At the r²SCAN+rVV10 level, strontium metasilicate (Pm-3m) shows a volume of the unit cell (Z = 1) of 48.65 Å³.

At the DFT (r2SCAN) level, K1 Nb13 O33 (Pmmm) shows a unit cell volume of 711.1 Å³ and a number of formula units Z of 1.